{"formula": "rhombohedral Cs2H6GeO6", "sg": "No. 148", "xc": "r2SCAN meta-GGA", "lowest ω_opt(Γ) (< 0 if imaginary) [cm-1]": 59.68, "one-third of the trace of the high-frequency dielectric tensor": 2.564, "long-wavelength index of refraction (isotropic average)": 1.601, "birefringence Δn (ne − no)": 0.014}
{"formula": "Mg5S4Te", "sg": "I-4m2", "xc": "PBE0-1/3", "lowest ω_opt(Γ) (< 0 if imaginary) [cm-1]": 54.05}
{"formula": "monoclinic ZnSn2C3N6", "sg": "No. 12", "case": "pressurized to 16 GPa", "xc": "DFT (PBEsol)", "lowest ω_opt(Γ) (< 0 if imaginary) [cm-1]": -160.6}
{"formula": "Zn4SeS2Te", "sg": "I-4", "case": "-1% biaxial strain in the (100) plane", "xc": "DFT (PBEsol)", "lowest ω_opt(Γ) (< 0 if imaginary) [cm-1]": 69.48, "one-third of the trace of the high-frequency dielectric tensor": 7.261, "long-wavelength index of refraction (isotropic average)": 2.695}